First-principles data

[DFT-r2SCAN] AgInSnS4 (Imma): single-axis r.m.s. amplitude of vibration of S at 0 K = 5.0 pm, single-axis r.m.s. amplitude of vibration of S at room temperature = 9.4 pm, single-axis r.m.s. amplitude of vibration of Ag at 0 K = 4.9 pm, single-axis r.m.s. amplitude of vibration of Ag at room temperature = 13.5 pm, single-axis r.m.s. amplitude of vibration of In at 0 K = 4.1 pm, single-axis r.m.s. amplitude of vibration of In at room temperature = 10.5 pm
[DFT-r2SCAN] SrCoN (Pnma): average QTAIM charge of Sr = 1.45 e, average QTAIM charge of Co = 0.13 e, average QTAIM charge of N = -1.58 e
[SevenNet-l3i5 (machine-learned potential)] K2CaGeO4 (I-4): lowest zone-center optical phonon frequency (negative if imaginary) = 71.29 cm-1
[DFT-r2SCAN] Ti6IrGa (Pm-3): ρ = 7.14 g/cc
[DFT-r2SCAN] ScAu6Si2 (P4/mmm): real permittivity ε′ at 633 nm = -4.4, imaginary part of the relative permittivity at 633 nm = 16
[DFT-HSE06] Eu3Bi2S4F4 (I4/mmm): calculated band gap = 0.00 eV
[DFT-r2SCAN] Sr2RhZn4Ga3 (P-4m2): CIE 1976 lightness = 81, CIELAB a* = -1, CIELAB b* (+ yellow, − blue) = 1, CIELAB chroma C* = 2
[r2SCAN with HSE06 band edges] WN2 (tungsten dinitride) (Fd-3m), N_i (remark: further charges may be stable): number of unpaired electrons per defect of charge +1 = 0.00, number of unpaired electrons per defect of charge 0 = 1
[DFT-HSE06] ZrGe (zirconium monogermanide) (P63/mmc) (remark: doubtful: it includes the strain energy of another functional's geometry): energy relative to the Fm-3m phase = 181.0 meV/atom
[DFT-r2SCAN] Tm3PbC (Pm-3m): Drude plasma frequency = 3.53 eV, RMS Fermi velocity = 5.02 ×10⁵ m/s, product of electrical resistivity ρ and carrier mean free path λ = 20.2 ×10⁻¹⁶ Ω m²
[DFT-r2SCAN] K2NaAu2 (P42/mnm): volume per atom = 29.8 A^3/atom
[r2SCAN+rVV10 with HSE06 band edges] Ag2HgGeTeSe3 (Cm), V_Se, site 2a at 0.83 0 0.7, in the growth that favours it most (remark: further charges may be stable): formation energy at the VBM for charge state 0 = 0.80 eV